Calculated properties

* Ho(TeO₃)Cl [#62], calculated at 300 K: r²SCAN κ_lat 1.8 W/(m K), lattice thermal conductivity without isotope scattering 1.8 W/(m K), lattice thermal conductivity at a grain size of 100 nm 1.5 W/(m K), lattice contribution to the thermal diffusivity 1.0 mm²/s, constant-volume volumetric heat capacity ρc_v 1.76 MJ/(m³ K), heat-capacity-weighted relative anharmonic linewidth (% of phonon frequency) 3.1
* Ca2LaTaO6 [Pc]: r²SCAN (remark: signs depend on the cell's orientation) electronic contribution to the electro-optic coefficient r23 -0.48 pm/V, electronic contribution to the electro-optic coefficient r42 -0.49 pm/V, electronic contribution to the electro-optic coefficient r51 0.37 pm/V, electronic contribution to the electro-optic coefficient r13 0.35 pm/V, electronic contribution to the electro-optic coefficient r11 -0.24 pm/V, electronic contribution to the electro-optic coefficient r31 0.20 pm/V
* RbLi₂Ga₂(BO₃)₃ [#13], calculated at 600 K: r²SCAN cubic-to-harmonic force ratio in percent at classical thermal displacements 21
* SrRhRuO₆ [#149]: r²SCAN phonon band centre 354 cm⁻¹, Debye temperature ΘD based on the mean phonon frequency ⟨ω⟩ 679 K, width of the widest forbidden frequency range between phonon bands 73 cm⁻¹, ZPE 65.8 meV atom⁻¹, cv at 298 K 0.443 J/(g K)
* Ca9Hg11O20 [P-1]: r2SCAN0 optical dielectric constant 2.94, lowest optical phonon frequency at Γ 3 cm⁻¹, maximum zone-center phonon frequency with LO-TO splitting 758 cm⁻¹
* Sc₂TiO [#194]: rev-vdW-DF2+U electronic DOS in a window of about ±0.2 eV centered on the Fermi energy 0.788 states/eV per atom
* FeRh₄CuAl₂ [#123]: r²SCAN net spin moment 0.60 μ_B/atom
* Cs₂PdPu₃O₁₂ [#148]: r2SCAN+U heat of formation -2.20 eV/atom